Simulation summary

With DFT-r2SCAN, we obtain for Sn2BeMgP4 in I-4 an averaged LO-phonon energy E_LO of 44 meV.